DFT results

anatase (titania) by r²SCAN -> root-mean-square displacement of Ti along one axis at 0 K 0.041 Å, root-mean-square displacement of O along one axis at 0 K 0.057 Å
C9H5FN2O3 (P2_1/c) by r2SCAN+rVV10 -> formation energy relative to the convex hull 523 meV per atom, cohesive energy per atom 5.12 eV atom⁻¹, calculated density 1.71 g/cm³
Ba3La3ScTe8 (barium lanthanum scandium telluride) (R-3m) by r2SCAN+rVV10 -> 400–700 nm absorption cross section per volume of a sphere in water in the small-particle limit 5.4 μm²/μm³, 700–1350 nm absorption cross section per volume of a sphere in water in the small-particle limit 5.0 μm²/μm³
NbAs(001) on top of NdSe(100) by r2SCAN+rVV10 -> shortest interatomic distance across the interface 2.60 Å, work function difference (NbAs minus NdSe) 1.85 eV
Cmcm CaTi2O4(001) on Pmn21 Cu3PSe4(110) by r2SCAN+rVV10 with HSE06 band edges (remark: this method failed a lab check: a barrier's change between two metals on one substrate) -> Schottky barrier height for electrons 0.51 eV, Schottky barrier height for holes 0.57 eV
Na2HoYSe4 (sodium holmium yttrium selenide) (P2/m) by r2SCAN+rVV10 -> effective mass of holes in the b direction 0.55 m₀, effective hole mass parallel to a 0.55 m₀, hole effective mass mh* normal to the (001) plane 2.7 m₀
ZrIBr (R-3m) by r2SCAN+rVV10 -> atomic volume 28 Å³ per atom
CoNi2Pd3 (R32) by OFR2 -> net magnetic moment μ 0.7 μB per atom
AcMgGeBr (R-3m) by r2SCAN+rVV10 -> effective mass of electrons 0.56 m₀
Ba-Sr-Pd compound BaSr3Pd (Cmmm) by r2SCAN+rVV10 -> intraband plasma frequency 1.65 eV, square root of the mean-square Fermi velocity 2.56 ×10⁵ m/s, interconnect figure of merit ρλ 53.3 ×10⁻¹⁶ Ω m², ωp,min 1.48 eV, largest principal value of ωp 1.90 eV, product of resistivity and electron mean free path along the most favourable axis 41.0 ×10⁻¹⁶ Ω m²
SrNbO3(100) on top of Au(110), lattice match 3 by r2SCAN+rVV10 -> work of interfacial separation 2.19 J/m^2, shortest interatomic distance across the interface 2.71 Å, work function difference (SrNbO3 minus Au) -2.60 eV
Y2TeSe (P6_3/mmc) by r2SCAN+rVV10 -> heat of formation -1.9 eV atom⁻¹
hafnium zirconate (HfZrO4) (Pc), substitutional Mg impurity at the Hf site complexed with a substitutional Mg impurity at the Hf site, alloy in an ordered configuration by HSE06 (remark: Mg_Hf–Mg_Hf(-4) can rearrange into a lower defect; Mg_Hf–Mg_Hf(-4) may not be converged) -> pairing energy (energy cost of separating the pair) for EF = Ev + Eg/2 -0.56 eV, pairing energy (energy cost of separating the pair) for n-type limit, EF = Ec -0.56 eV
Sr2MnPt3Sb4 (strontium manganese platinum antimonide) (P-4m2) by r²SCAN -> strontium 4d density of states at the Fermi energy per eV per strontium atom 0.18, manganese 3d density of states at the Fermi energy per eV per manganese atom 0.37, platinum 5d density of states at the Fermi energy per eV per platinum atom 0.25, antimony 5s density of states at the Fermi energy per eV per antimony atom 0.034, antimony 5p density of states at the Fermi energy per eV per antimony atom 0.30
CaInAlS4 (calcium indium aluminum sulfide) (Cmcm), (010) slab, 2 S termination above InAl, from the bulk band edges by r²SCAN -> VBM depth below vacuum 7.0 eV
ScAlTeO6 (P-31c), Te vacancy by DD-RSH-CAM (remark: further charges may be stable) -> (+3/+1) level relative to the valence band maximum 2.65 eV, (+3/+1) level's depth below the conduction band minimum 4.50 eV, (+1/0) level relative to the valence band maximum 3.12 eV, donor ionization energy (+1/0) 4.03 eV, (0/-2) level relative to the valence band maximum 3.83 eV, (0/-2) level's depth below the conduction band minimum 3.32 eV